DFT results

When BrCaCsI3Na (Cmc2_1) is calculated with r²SCAN, the unit cell volume (28 atoms) is 1151 Å³.